Within r2SCAN+U, rhombohedral TlIn2NpBr6 (R3) is found to have a unit cell volume (hexagonal axes, 30 atoms) of 1197 Å³.
Within CHGNet 0.3.0 (machine-learned potential), tetragonal ordered Ba0.5Sr0.5TiO3 (P4/mmm) is found to have a unit cell volume of 127.0 Å³, a number of atoms in the cell of 10 and a volume per atom of 12.70 Å³.
monoclinic KTlTiO3 (P21/m) was studied in DFT (r2SCAN), where its unit cell volume equals 413.0 Å³ and its number of atoms in the cell equals 24.
Fe6Al2B (P-62m) was studied in MACE-MPA-0 (machine-learned potential), where its unit cell volume equals 102.8 Å³ and its number of formula units Z equals 1.
orthorhombic Fe9Mo3Co2 (Amm2) was studied in PET-OMat-S (machine-learned potential), where its unit cell volume equals 343.6 Å³, its number of formula units Z equals 2 and its volume per atom equals 12.27 Å³.
CsLaMgTe2S (Cmc21) was studied in hybrid DFT (HSE06), where its unit cell volume equals 937.0 Å³ and its number of formula units Z equals 4.
tetragonal GaSn2Ge (I-42d) was studied in DFT (r2SCAN), where its unit cell volume equals 463.8 Å³, its number of formula units Z equals 4 and its volume per atom equals 28.99 Å³.
Within MACE-MPA-0 (machine-learned potential), tetragonal NiBiIn4 (P4/mmm) is found to have a unit cell volume of 159.0 Å³ and a number of atoms in the cell of 6.
monoclinic CsCu2Cl2I (P21/m) was studied in vdW-DF-cx, where its unit cell volume (12 atoms) equals 328.7 Å³.
Y2MgSn2 (P4/mbm) was studied in DFT (r2SCAN), where its unit cell volume (Z = 2) equals 264.2 Å³ and its volume per atom equals 26.42 Å³.
Within DFT (PBEsol), AlSbO4 (P3121) is found to have a unit cell volume (Z = 3) of 276.2 Å³.
hexagonal EuCu5Sn (P63/mmc) was studied in PBE+U, where its unit cell volume equals 465.1 Å³, its number of formula units Z equals 4 and its volume per atom equals 16.61 Å³.
Within DFT-LDA, orthorhombic Cu5Hg (Cmmm) is found to have a unit cell volume of 149.1 Å³, a number of atoms in the cell of 12 and a volume per atom of 12.43 Å³.
V5WRh2 (Amm2) was studied in DFT (r2SCAN), where its unit cell volume (16 atoms) equals 218.1 Å³ and its volume per atom equals 13.63 Å³.
Within r2SCAN+rVV10, rhombohedral NaAgSn2Cl6 (R3) is found to have a unit cell volume (hexagonal axes, 30 atoms) of 829.2 Å³.
Within DFT (r2SCAN), tetragonal ordered In0.4Ga0.4Al0.2N (I-4m2) is found to have a unit cell volume of 254.3 Å³ and a number of atoms in the cell of 20.
Within MACE-MPA-0 (machine-learned potential), orthorhombic CuIrNi2Al4 (Pmm2) is found to have a unit cell volume of 101.8 Å³ and a number of atoms in the cell of 8.
Within hybrid DFT (HSE06), Sm2ZnAl (P4/mmm) is found to have a unit cell volume of 99.27 Å³, a number of formula units Z of 1 and a volume per atom of 24.82 Å³.
tetragonal Ti3RhPt2 (P4/mmm) was studied in TM, where its unit cell volume (Z = 1) equals 89.91 Å³.
Within DFT (PBEsol), orthorhombic Nb11Mo (Cmmm) is found to have a unit cell volume of 414.9 Å³ and a number of atoms in the cell of 24.
Within DFT (r2SCAN), tetragonal Hf2Zr4Ru7Ag2 (I4/mmm) is found to have a unit cell volume of 509.7 Å³ and a number of formula units Z of 2.
Within PET-MAD-S 1.6 (machine-learned potential), rhombohedral LaCuSe2 (R-3m) is found to have a unit cell volume (hexagonal axes, 12 atoms) of 404.2 Å³ and a volume per atom of 33.68 Å³.
monoclinic PtAuNi2Si4 (Pm) was studied in revPBE, where its unit cell volume (8 atoms) equals 116.8 Å³.
monoclinic YNbO4 (P2/c) was studied in DFT (PBEsol), where its unit cell volume (Z = 2) equals 144.3 Å³.
Rb2ScO6Cl (Fm-3m) was studied in hybrid DFT (HSE06), where its unit cell volume equals 469.1 Å³, its number of atoms in the cell equals 40 and its volume per atom equals 11.73 Å³.
Within DFT (r2SCAN), tetragonal Cu9ZnGa2 (P4/mmm) is found to have a unit cell volume of 144.7 Å³ and a number of atoms in the cell of 12.
orthorhombic K2AgBr3 (Pnma) was studied in r2SCAN+rVV10, where its unit cell volume (24 atoms) equals 743.8 Å³ and its volume per atom equals 30.99 Å³.
tetragonal Si2Ge5C (P-42m) was studied in DFT (PBEsol), where its unit cell volume (8 atoms) equals 151.9 Å³.
orthorhombic V4NiPd (Cmmm) was studied in DFT (PBEsol), where its unit cell volume (12 atoms) equals 152.3 Å³ and its volume per atom equals 12.69 Å³.
orthorhombic LaAg3In2 (Cmmm) was studied in DFT (r2SCAN), where its unit cell volume equals 272.0 Å³, its number of formula units Z equals 2 and its volume per atom equals 22.67 Å³.
Within SevenNet-0 (machine-learned potential), Ba2SrSn3O9 (P4/mmm) is found to have a unit cell volume (15 atoms) of 216.4 Å³.
RbICl6 (C2/c) was studied in r2SCAN+rVV10, where its unit cell volume (Z = 4) equals 901.8 Å³.